Q: What does r²SCAN+U give for Cu3WO5 (space group C2/m, no. 12)?
A: The volume of the unit cell (Z = 4) is 493.2 Å³.

Q: What does DFT-r2SCAN give for Ni3BSb (space group Pm-3m, no. 221)?
A: The volume of the unit cell (5 atoms) is 59.95 Å³ and the volume per atom is 11.99 Å³.

Q: What does DFT-HSE06 give for CsRb2LiF4 (space group Imm2, no. 44)?
A: The volume of the unit cell is 332.9 Å³, the number of formula units Z is 2 and the volume per atom is 20.80 Å³.

Q: What does DFT-PBE give for In7GaP6As2 (space group Pm)?
A: The volume of the unit cell is 427.2 Å³ and the number of formula units Z is 1.

Q: What does r²SCAN+rVV10 give for LiCuTe (space group F-43m, no. 216)?
A: The volume of the unit cell (Z = 4) is 236.3 Å³ and the volume per atom is 19.69 Å³.

Task: estimate the DFT-HSE06 result for strontium gallate (space group P21/c, no. 14).
Answer: volume of the unit cell (Z = 8) 810.3 Å³

Task: estimate the DFT-PBE result for PdSi (space group P4/nmm).
Answer: volume of the unit cell 57.99 Å³ and number of atoms in the cell 4

Task: estimate the DFT-HSE06 result for BaCu (space group Cmcm, no. 63) (remark: doubtful: it relaxed to a cell whose proportions differ from the given one's by over 8%).
Answer: volume of the unit cell (8 atoms) 290.2 Å³ and volume per atom 36.27 Å³

Q: What does DFT-PBEsol give for Ni3In4 (space group C2/m, no. 12)?
A: The volume of the unit cell is 245.6 Å³ and the number of atoms in the cell is 14.

Q: What does DFT-PBEsol give for Li2MgCdAs2 (space group P-4m2, no. 115)?
A: The volume of the unit cell is 118.5 Å³ and the number of formula units Z is 1.

Task: estimate the r²SCAN+rVV10 result for Pb2HfTiO6 (space group P4/mmm, no. 123).
Answer: volume of the unit cell 129.5 Å³, number of atoms in the cell 10 and volume per atom 12.95 Å³

Task: estimate the DFT-r2SCAN result for MgLaPd2Al (space group I-4m2, no. 119).
Answer: volume of the unit cell 205.7 Å³ and number of formula units Z 2

Q: What does DFT-r2SCAN give for Ba2MgSn7 (space group P-4m2, no. 115)?
A: The volume of the unit cell (10 atoms) is 326.8 Å³.

Q: What does MACE-MPA-0 (machine-learned potential) give for PtNiGe2 (space group Pmn21, no. 31)?
A: The volume of the unit cell (8 atoms) is 123.6 Å³.

Task: estimate the r²SCAN+rVV10 result for Ge4S5 (space group P-3m1, no. 164).
Answer: volume of the unit cell 175.8 Å³ and number of formula units Z 1

Q: What does DFT-r2SCAN give for Zn2SnAs3 (space group Cc, no. 9)?
A: The volume of the unit cell (24 atoms) is 578.5 Å³.

Q: What does MACE-MPA-0 (machine-learned potential) give for CoNiGe2 (space group Pmc21)?
A: The volume of the unit cell (Z = 2) is 107.8 Å³.

Task: estimate the r²SCAN+rVV10 result for Ba2NiZn (space group R3m, no. 160).
Answer: volume of the unit cell (hexagonal axes, Z = 3) 415.3 Å³

Task: estimate the r²SCAN+rVV10 result for TiZrSeTe3 (space group P3m1, no. 156).
Answer: volume of the unit cell 170.1 Å³ and number of formula units Z 1

Task: estimate the PET-OMAD-S (machine-learned potential) result for MgSnC2N4 (space group C2/m).
Answer: volume of the unit cell 210.7 Å³ and number of atoms in the cell 16

Q: What does PW91 give for LaYO3 (space group P3m1)?
A: The volume of the unit cell (Z = 1) is 76.44 Å³.

Task: estimate the DFT-r2SCAN result for HfSc3Ga4Sb4 (space group I4mm, no. 107).
Answer: volume of the unit cell (24 atoms) 526.0 Å³ and volume per atom 21.91 Å³

Task: estimate the RPBE result for alpha-zirconium monosilicide (space group Pnma, no. 62).
Answer: volume of the unit cell (Z = 4) 144.4 Å³

Q: What does r²SCAN+rVV10 give for RbAu3SnSi2Te6 (space group P3, no. 143)?
A: The volume of the unit cell (13 atoms) is 418.5 Å³.

Task: estimate the rev-vdW-DF2 result for NaH2Se(SeH) (space group Cc, no. 9).
Answer: volume of the unit cell 464.4 Å³ and number of atoms in the cell 24

Task: estimate the DFT-PBEsol result for HfSc3Ta4Ga4 (space group I4mm, no. 107).
Answer: volume of the unit cell (24 atoms) 449.1 Å³

Task: estimate the DFT-r2SCAN result for In2AlAsSb2 (space group I-4m2).
Answer: volume of the unit cell (12 atoms) 371.3 Å³

Q: What does DFT-r2SCAN give for Sc2Pd6B (space group R-3m)?
A: The volume of the unit cell (hexagonal axes) is 404.5 Å³ and the number of atoms in the cell is 27.

Q: What does DFT-PBE give for Na4SnO4 (space group P-1)?
A: The volume of the unit cell (Z = 2) is 276.3 Å³.

Task: estimate the DFT-r2SCAN result for brizziite (sodium antimonate).
Answer: volume of the unit cell (hexagonal axes, Z = 6) 388.8 Å³

Q: What does r²SCAN+rVV10 give for chromium dioxide (space group R3m, no. 160)?
A: The volume of the unit cell (hexagonal axes, 9 atoms) is 85.18 Å³.

Task: estimate the DFT-r2SCAN result for Mg3Co3Si8 (space group F-43m, no. 216).
Answer: volume of the unit cell 1608 Å³ and number of atoms in the cell 112